CoCuAs4 (No. 2)
functional: PET-OMat-S (machine-learned potential)
unit cell volume: 106.4 Å³
number of formula units Z: 1
volume per atom: 17.73 Å³

PdInPb (No. 46)
functional: DFT-LDA
unit cell volume (12 atoms): 248.2 Å³
volume per atom: 20.69 Å³

Cs2Au6Se3S (No. 8)
functional: DFT (r2SCAN)
unit cell volume: 748.0 Å³
number of formula units Z: 2

Pb2HfNbO6 (No. 123)
functional: SevenNet-0 (machine-learned potential)
unit cell volume (10 atoms): 141.5 Å³

cubic NbN
functional: DFT (PBEsol)
unit cell volume: 83.92 Å³
number of atoms in the cell: 8
volume per atom: 10.49 Å³

LiMgCoMo3N6 (No. 188)
functional: DFT (r2SCAN)
unit cell volume: 227.3 Å³
number of formula units Z: 2

RhPt (P4/mmm)
functional: DFT-LDA
unit cell volume: 28.05 Å³
number of formula units Z: 1
volume per atom: 14.02 Å³

Ba2NbS2Se2 (No. 139)
functional: DFT (r2SCAN)
unit cell volume: 385.0 Å³
number of formula units Z: 2
volume per atom: 27.50 Å³